formula  space group  method  remark  result
Sc5AlN6  Pmmm  DFT (r2SCAN)  -  cell volume V (12 atoms) 131.8 Å³
Sc₆Rh₅  Immm  DFT (r2SCAN)  -  cell volume V 392.5 Å³; number of formula units Z 2
Li₂HfWO₆  R3  DFT-PBE  -  cell volume V (hexagonal axes, 30 atoms) 327.4 Å³; volume per atom 10.91 Å³
PbNbO3  Pm-3m  DFT (r2SCAN)  -  cell volume V 66.85 Å³; number of atoms in the cell 5
chalcopyrite AgAlS₂  -  DFT (r2SCAN)  -  cell volume V (Z = 4) 339.4 Å³
SiSeS  Pna2₁  HSE06+D3  -  cell volume V 894.6 Å³; number of formula units Z 12; volume per atom 24.85 Å³
BaCaBiSbO₆  R3  MACE-MPA-0+D3(BJ) (machine-learned potential)  -  cell volume V (hexagonal axes) 454.3 Å³; number of formula units Z 3
Mg₃₁Pd₂Zr₁₅O₆₄  P1  DFT (r2SCAN)  -  cell volume V (112 atoms) 1435 Å³
SnSe  P6₃mc  MACE-MPA-0 (machine-learned potential)  doubtful  cell volume V 136.0 Å³; number of atoms in the cell 4; volume per atom 34.00 Å³
RuTaO₄  Cmmm  DFT (LDA)  -  cell volume V 129.7 Å³; number of atoms in the cell 12
IrPd2NiSi4  Pm  MACE-MPA-0 (machine-learned potential)  -  cell volume V (Z = 2) 225.3 Å³
ZrGaSi₂  I4/mmm  PET-OMAD-S (machine-learned potential)  -  cell volume V (8 atoms) 125.9 Å³; volume per atom 15.74 Å³